First-principles data

Within r2SCAN+D3(BJ), YAuO2 (space group R-3m) is found to have a cell volume (hexagonal axes, 12 atoms) of 195.9 Å³.